DFT results

CaCoBN in P4/nmm by r²SCAN => magnetic moment per atom 0.00 μ_B/atom
Ni10Sn5P3 in P-1, no. 2 by r²SCAN => C11 234 GPa, C12 91.0 GPa, C13 101 GPa, C22 239 GPa, C23 104 GPa, C33 213 GPa
Ta(CN2)N in Pm, no. 6 by r2SCAN+rVV10 => ρ 6.20 g/cm³, formation energy with respect to competing phases 487 meV/atom, E_coh 6.31 eV atom⁻¹
CHO in P-1, no. 2 by r2SCAN+rVV10 shifted to the HSE06 gap => long-wavelength limit of the optical refractive index n_∞ 1.72, optical dielectric constant 2.96, index of refraction at 589 nm 1.76, static electronic birefringence 0.310, birefringence at 589 nm 0.354, Abbe number 23
RbGdW2O8 in C2/c, no. 15, at 300 K by r²SCAN => κ_L 2.9 W/(m·K), κ_L (isotopically pure) 2.9 W/(m·K), polycrystalline lattice thermal conductivity (100 nm grain size) 2.3 W/(m·K), lattice thermal diffusivity α_L 1.2 mm²/s, constant-volume heat capacity 2.32 MJ/(m³ K), mode-heat-capacity-weighted average anharmonic linewidth as a percentage of frequency 1.7
Cs2KMoF6 in Fm-3m, no. 225 by r2SCAN+U => V_zz(Cs) 0.00 ×10²¹ V/m², V_zz(K) 0.00 ×10²¹ V/m², V_zz(Mo) 0.00 ×10²¹ V/m², V_zz(F) 6.44 ×10²¹ V/m², (V_xx − V_yy)/V_zz at the F site 0.00
NbNiP in Pnma, no. 62 by r2SCAN+rVV10 => shear modulus 108 GPa, Young modulus 282 GPa
Ba2Mn2OSe2F2 in I4/mmm, no. 139, at 300 K by r²SCAN => 50% quantile of the κ_L-weighted phonon frequency distribution 59 1/cm, 90% quantile of the κ_L-weighted phonon frequency distribution 208 1/cm
La8GeSb3Te4 in R-3m, no. 166 by r2SCAN+rVV10 => unscreened Drude plasma energy 3.49 eV, lowest plasmon energy ħω_pl 1.05 eV, energy width of the transparent range above the plasmon 0.16 eV, solar energy absorption of an opaque layer 65 %, T_lum (film thickness 10 nm) 47 %, width of the photon-energy range with hyperbolic dispersion 0.00 eV
Zn3PCl2I in Pm, no. 6 by r²SCAN => volume 26.0 Å3/atom
PbAg2Se2 in I4/mmm, no. 139 by GGA-PBEsol => volume 22.2 Å3/atom
Y3GeC in Cmcm by r²SCAN => formation enthalpy -0.70 eV atom⁻¹
cubic K2NaYF6 by r²SCAN => ρ 3.04 g/cm³, formation energy with respect to competing phases 50 meV/atom, E_coh 4.77 eV atom⁻¹
cubic SrN2O6(110) on top of cubic GaP(110), fit 2 by r2SCAN+rVV10 with HSE06 band edges => valence band step from GaP to SrN2O6 -4.23 eV, conduction band step from GaP to SrN2O6 -0.659 eV
TaW4Mo in P-3m1 by r²SCAN (remark: metallic, and in good metals electrons carry most of the heat) => electronic thermal conductivity LσT at room temperature (Wiedemann–Franz) 160 W/(m·K), Pugh's ratio B/G 2.11, v_l 5.25 km/s, v_t 2.83 km/s, average elastic wave velocity v_m 3.16 km/s, Θ_D 373 K, minimum lattice thermal conductivity 0.95 W/(m·K)
Co8O2(TeO6)(AsO4)2 in P2_1/c, no. 14 by r2SCAN+U => ρ 5.49 g/cm³
AlLa2Y in P4/mmm, no. 123 by PET-OMAD-S (machine-learned potential) (remark: doubtful: it relaxed to a cell whose proportions differ from the given one's by over 8%) => frequency of the lowest Γ-point optical mode (negative values denote imaginary frequencies) -57.45 1/cm
amorphous Sn45Zn36In19 oxide by r²SCAN (remark: a learned potential made the glass) => static k value 14.353
LiYS2 in P-3m1, no. 164 by TASK => electron effective mass m* 0.62 m_e
WTiSi2C4 in P3m1, no. 156, P3m1 order with 30% unlike pairs by LDA => calculated bandgap energy 0.00 eV
Fe2Co2Ni in R3m by SevenNet-l3i5 (machine-learned potential) (remark: without LO-TO splitting) => highest Γ-point phonon frequency 351 1/cm
tetragonal SrS2(112) on cubic InP(110) by r2SCAN+rVV10 => separation work 1.11 J/m^2, closest atomic contact across the interface 2.78 angstrom, interfacial dipole energy -1.17 eV
Rb3TiF8 in Cmcm, no. 63 by r²SCAN => E_above_hull 33 meV/atom, E_coh 4.29 eV atom⁻¹, ρ 3.34 g/cm³
AlZr3N2 in P6_3/mmc, no. 194 by r²SCAN => C11 345 GPa, C12 90.3 GPa, C13 107 GPa, C33 299 GPa, C44 131 GPa
Pm-3m SrTl(100) on Pnnm In4Te3(100) by r2SCAN+rVV10 (remark: this method failed a lab check: work of separation) => separation work 1.55 J/m^2
Ba7Ga4As9 in Pmmn, no. 59 by r2SCAN+rVV10 => K_0 43 GPa
GaVO4 in C2/m, no. 12 by r2SCAN+SOC => valence-band spin splitting 0.00 meV, α (VB spin splitting) 0.00 eV Å, conduction-band spin splitting Δ_c 0.00 meV, conduction-band spin-splitting constant α 0.00 eV Å
TiW2Fe in Fm-3m, no. 225 by r²SCAN => ρ 13.39 g/cm³, formation energy with respect to competing phases 386 meV/atom, E_coh 6.07 eV atom⁻¹, density of states at the Fermi energy 0.90 per eV per atom
Ti2FeCoRh2Al2 in P-4m2, no. 115 by r²SCAN => plasma energy 2.18 eV, RMS Fermi velocity 3.76 ×10⁵ m/s, product of resistivity and mean free path 39.8 ×10⁻¹⁶ Ω m², minimum plasma frequency 2.16 eV, Drude plasma energy (maximum over directions) 2.22 eV, resistivity–mean free path product along the best axis 39.3 ×10⁻¹⁶ Ω m²
CaGa2O(BO3)2 in R32 by r2SCAN+U, scaled to measurement => r²SCAN+U emission energy E_em of Mn²⁺ 2.16 eV
monoclinic Pb2O3(10-1) on cubic ZnGa2O4(110) by r2SCAN+rVV10 => separation work 1.63 J/m^2, closest atomic contact across the interface 1.83 angstrom, interfacial dipole energy -1.16 eV
β-K2SO4-type Rb2ZnBr4 by r2SCAN+rVV10 => electron effective mass m_e* along the b direction 0.36 m_e, electron effective mass along [100] 0.37 m_e, electron effective mass along the c axis 0.40 m_e